Within r2SCAN+rVV10, C₁₁H₁₄OS [P1̄, triclinic] is found to have a formation energy relative to the convex hull of 120 meV/atom, a cohesion energy of 4.71 eV/atom and a mass density of 1.32 g/cm^3.
Within r²SCAN, sodium lead oxide (Na₆PbO₅) [I4mm, tetragonal] is found to have a maximum phonon frequency of 567 cm⁻¹, a highest Γ-point LO phonon wavenumber of 566 cm⁻¹, a mean vibrational frequency of 257 cm⁻¹, a θD (from mean phonon frequency) of 494 K, a largest phonon DOS gap of 38 cm⁻¹ and a zero-point energy of 47.9 meV/atom.